DFT results

[PBEsol] MgLi2SiS4 (space group Aem2, orthorhombic): volume of the unit cell (Z = 4) = 645.1 Å³, volume per atom = 20.16 Å³
[PBE] RuMoN2 (space group P-3m1): conventional cell volume = 39.88 Å³, number of atoms in the cell = 4
[r²SCAN] CsBaBi (space group Pnma, orthorhombic): unit cell volume (12 atoms) = 610.4 Å³
[HSE06] ScHf2Pt3 (space group P4/mmm, tetragonal): unit cell volume = 111.5 Å³, number of formula units Z = 1
[r2SCAN+D3(BJ)-ATM+SOC] Te (space group C2, monoclinic): conventional cell volume (6 atoms) = 209.0 Å³
[PBEsol] Ge2HfN4 (space group Pm): cell volume = 191.5 Å³, number of atoms in the cell = 14
[MEAM (force field)] Ti5Pd (space group Cmmm, orthorhombic): unit cell volume (12 atoms) = 200.6 Å³
[PBEsol] SnTaF6 (space group Fm-3m): cell volume V (32 atoms) = 679.9 Å³, volume per atom = 21.25 Å³
[r²SCAN] ScIr2Si2 (space group P4/nmm): unit cell volume (Z = 2) = 158.0 Å³
[mBEEF] CdPtH6 (space group R-3, rhombohedral): unit-cell volume (hexagonal axes) = 241.2 Å³, number of formula units Z = 3
[r²SCAN] Ni2GeSi (space group P21/m): volume of the conventional unit cell = 100.9 Å³, number of formula units Z = 2, volume per atom = 12.61 Å³
[r2SCAN+rVV10] Ca2LaTaO6 (space group R-3, rhombohedral): unit-cell volume (hexagonal axes, 30 atoms) = 429.6 Å³